Simulation summary

- NbMn2CuO6 [R3]: optPBE-vdW (remark: another spin order may be lower) magnetic moment per formula unit 2.0 μB
- scheelite-type BaMoO4 [I41/a]: r2SCAN+U+rVV10 magnetic moment per formula unit 0.00 μB
- TiHfTe [C2/m]: r2SCAN+rVV10 magnetic moment per formula unit 0.00 μB
- Y-124 (Y-124): PBE0 magnetic moment per formula unit 0.33 μB
- Au5Cr2Si [Pbam]: HSE06 (remark: not the ground state) magnetic moment per formula unit 8.07 μB
- AlNiCoTi [P4mm]: vdW-DF-cx magnetic moment per formula unit 0.00 μB
- Au4(Se2)2(S2O6)Se2 [P-1]: r2SCAN+rVV10 magnetic moment per formula unit 0.00 μB
- Pt2CsS3 [R-3m]: r2SCAN+rVV10 magnetic moment per formula unit 0.00 μB
- Mn2LiSi2Te6 [P-31c]: r2SCAN magnetic moment per formula unit 9.00 μB
- CaLiN [F-43m]: r2SCAN magnetic moment per formula unit 0.00 μB
- RbThZrP3 [P21/m]: HSEsol magnetic moment per formula unit 0.00 μB
- Fe2Sc3B2N3 [I4/mmm]: r2SCAN magnetic moment per formula unit 2.73 μB